DFT results

wurtzite CdTe [P63mc], Bi on Te's site | r²SCAN+rVV10, against HSE06's band edges | defect's acceptor level, above the valence-band top: 0.68 eV | defect's deepest level, from the nearer band edge: 0.68 eV
ordered ZnSe0.25S0.75 [R3m], substitutional Li impurity at the Zn site | a hydrogen-like model (on r²SCAN's band mass) (remark: a hydrogen-like estimate) | defect's acceptor level, above the valence-band top: 0.13 eV | defect's deepest level, from the nearer band edge: 0.13 eV
Rb3TlCu2Nb2O2Te6 [P21], Sb on Te's site | r²SCAN, against HSE06's band edges | defect's acceptor level, above the valence-band top: 0.97 eV | defect's deepest level, from the nearer band edge: 0.97 eV
RbZn2GaS4 [C2/c], P on S's site | r²SCAN, against HSE06's band edges | defect's acceptor level, above the valence-band top: 1.44 eV | defect's deepest level, from the nearer band edge: 1.44 eV | defect's classical barrier to capture: 1.56 eV
zinc-blende Ge0.5Si0.5, substitutional Pd impurity at the Si site | r²SCAN, against HSE06's band edges | defect's acceptor level, above the valence-band top: 0.86 eV | defect's deepest level, from the nearer band edge: 0.24 eV
Ag3Ga2InSe6 [I-4], Ag vacancy defect | a hydrogen-like model (on r²SCAN+rVV10's band mass) (remark: a hydrogen-like estimate) | defect's acceptor level, above the valence-band top: 0.05 eV | defect's deepest level, from the nearer band edge: 0.05 eV
BaNaSn [Imm2], Cu in an interstitial position | a hydrogen-like model (on r²SCAN's band mass) (remark: a hydrogen-like estimate) | defect's acceptor level, above the valence-band top: 0.02 eV | defect's deepest level, from the nearer band edge: 0.02 eV
ordered In0.25Al0.75P [P-43m], substitutional Mg impurity at the In site | a hydrogen-like model (on r²SCAN's band mass) (remark: a hydrogen-like estimate) | defect's acceptor level, above the valence-band top: 0.14 eV | defect's deepest level, from the nearer band edge: 0.14 eV